Computed values

Sc4CdCu2Zn [R-3m] by r2SCAN -> mean atomic volume 19 Å³/atom
Ca4GaNbO8 [P21/c] by HSE06 -> computed smallest direct band-gap energy E_g,dir 4.97 eV, computed band gap with SOC 4.97 eV
Be3 Mn4 O12 Se1 Si3 [P4̄3n] by HISS (remark: not the ground state) -> maximum local spin moment 4.358 μ_B
CrMn2As4 [C2/m] by HSE06 -> computed electronic band gap 0.0 eV
Ge2 K2 O7 Zr1 [C2/c], 600 K by r2SCAN -> κ_ph ∥ a 1.5 W m-1 K-1, κ_L,b 1.5 W m-1 K-1, lattice thermal conductivity along the c axis 1.4 W m-1 K-1
Sc4WRu5 [P4/mmm] by r2SCAN -> small-sphere absorption in water over the 400–700 nm range 12 μm²/μm³, small-sphere absorption in water over the 700–1350 nm range 5.6 μm²/μm³
alpha-ferric oxide [R3̄c] by HSE06, on the structure from r²SCAN+U, of the electrons alone, at long wavelengths -> n_HSE06 2.474, birefringence Δn calculated with HSE06 0.116; vs measured: refractive index 3.22 (hematite, at 589 nm), size of the birefringence 0.287 (hematite)
O6 Pd1 Pt1 Sr2 [R3̄] by r2SCAN -> elastic constant C15 7.0 GPa
Au1 Na1 Se3 U1 [Cmcm] by r²SCAN+rVV10 -> mean energy of the filled selenium 4p states measured from the valence band edge -2.89 eV
Sc5 Si1 Sn3(0001) slab [P6₃/mcm], Sc₃Sn₃ termination above Sc₂Si by r2SCAN -> workfunction 4.2 eV
gamma-yttrium disilicate, nitrogen atom occupying an oxygen lattice site (N_O), Wyck. 2a, frac. coords. 0 0 0, most defect-favoring growth limit by r²SCAN with HSE06 band edges -> ΔH_f (E_F = E_VBM + E_g/2) 1.61 eV
Bi2 Sb1 Sn4 [R3̄m] by r²SCAN+rVV10 -> elastic constant C11 84.4 GPa, elastic constant C12 24.9 GPa, elastic constant C13 34.7 GPa, elastic constant C33 67.0 GPa, elastic constant C44 37.4 GPa, elastic constant C14 15.8 GPa
Mg3 S2 Se1 [Cc] by HSE06 -> computed smallest direct band-gap energy E_g,dir 4.10 eV
Zn2SnSe4 [I-42m] by r²SCAN+rVV10 -> bulk modulus divided by modulus of rigidity 1.75, P-wave velocity V_P 3.65 km s⁻¹, shear sound velocity 2.08 km s⁻¹, average speed of sound 2.31 km s⁻¹, Debye temperature 235 K, κ_ph,min 0.51 W m-1 K-1
Se4 Ta1 Te2 Ti2 [P3m1], (0001) biaxial strain, ε = -1% by r²SCAN+D3(BJ) -> cell parameter a 3.515 Å, unit-cell edge length c 20.26 Å, calculated density 6.491 g/cm^3, mean nearest-neighbor separation 2.639 Å, min. Ti–1NN distance 2.570 Å, first-shell Ti bond distance (max.) 2.583 Å
2H-CuAlO2 [P63/mmc], electrons by HSE06 with spin–orbit coupling -> thermopower at 300 K for a doping level of 1e+18 cm⁻³ -466 uV/K, thermopower at 300 K for a doping level of 1e+19 cm⁻³ -272 uV/K, thermopower at 300 K for a doping level of 1e+20 cm⁻³ -102 uV/K, thermopower at 300 K for a doping level of 1e+21 cm⁻³ -61 uV/K